| Formula | Space group | Theory | Result |
|---|---|---|---|
| CuInSnO4 | #26 | DFT (PBEsol) | cell volume V 166.5 Å³; number of formula units Z 2; volume per atom 11.89 Å³ |
| TaO2(OH) | Ima2 | r2SCAN+D4 | cell volume V (20 atoms) 242.0 Å³; volume per atom 12.10 Å³ |
| monteponite (CdO) | - | PBE+D3 | cell volume 105.6 Å³; number of atoms in the cell 8 |
| Mg2FeIr2 | #12 | r2SCAN meta-GGA | volume of the unit cell (Z = 10) 796.5 Å³; volume per atom 15.93 Å³ |